Simulation summary

C4H8BNaO4 [No. 15], free carriers (electrons) / HSE06+SOC / S (300 K, doping 1e+18 cm⁻³): -574 uV/K / S (300 K, doping 1e+19 cm⁻³): -376 uV/K / S (300 K, doping 1e+20 cm⁻³): -184 uV/K / S (300 K, doping 1e+21 cm⁻³): -50 uV/K
Hg3Se2S [No. 9], hole-type charge carriers / r²SCAN+SOC (remark: The undoped crystal's own electrons and holes change the coefficient by 10 μV/K or more up to 10¹⁹ per cm³ at 300 K, up to 10²⁰ at 600 K and up to 10²⁰ at 900 K, and the second set's often at heavier doping and lower temperature too. Those values, of which some even have their sign reversed, hang on the gap, and on giving electrons and holes the same relaxation time. r2SCAN can close a real gap. HSE06 gives these bands no gap) / S (300 K, doping 1e+18 cm⁻³): -41 uV/K / S (300 K, doping 1e+19 cm⁻³): 86 uV/K / S (300 K, doping 1e+20 cm⁻³): 142 uV/K / S (300 K, doping 1e+21 cm⁻³): 51 uV/K